First-principles data

Crystal & Symmetry & Method & Result \\
\hline
orthorhombic ordered K$_2$CuSb$_{0.5}$As$_{0.5}$ & Amm2 & r2SCAN+rVV10 & volume of the unit cell (16 atoms) 472.0 Å³ \\
cubic Y$_2$CaO$_4$ & Fd$\bar{3}$m & r2SCANh & volume of the unit cell 881.4 Å³; number of formula units Z 8 \\
InBi & F-43m & DFT-PBE & volume of the unit cell 322.1 Å³; number of formula units Z 4 \\
monoclinic AuNb$_4$Ta & P2/m & DFT-r2SCAN & volume of the unit cell 106.7 Å³; number of formula units Z 1 \\
monoclinic SnPd$_6$Sr$_2$ & C2/m & DFT-HSE06 & volume of the unit cell (Z = 2) 365.5 Å³ \\
In4Te3 & R-3m & HSEsol & volume of the unit cell (hexagonal axes, 21 atoms) 616.0 Å³ \\
Ag2PbCdCl6 & R3 & DFT-PBEsol & volume of the unit cell (hexagonal axes, 30 atoms) 749.2 Å³ \\
hexagonal ordered Mg$_2$PtIn$_{0.5}$Al$_{0.5}$ & P$\bar{6}$m2 & DFT (LDA) & volume of the unit cell 144.6 Å³; number of atoms in the cell 8 \\
orthorhombic AuVTi$_2$ & Ama2 & DFT-r2SCAN & volume of the unit cell 249.6 Å³; number of formula units Z 4; volume per atom 15.60 Å³ \\
trigonal Sn$_2$GeSeTe$_2$ & P3m1 & DFT-PBE & volume of the unit cell 178.0 Å³; number of atoms in the cell 6; volume per atom 29.67 Å³ \\
hexagonal TaPr$_3$O$_4$Cl$_6$ & P6$_3$/m & r2SCAN+rVV10 & volume of the unit cell 557.8 Å³; number of atoms in the cell 28 \\
tetragonal AgH$_2$N & P$\bar{4}$2$_1$m & r2SCAN+D3(BJ) & volume of the unit cell 72.78 Å³; number of formula units Z 2; volume per atom 9.097 Å³ \\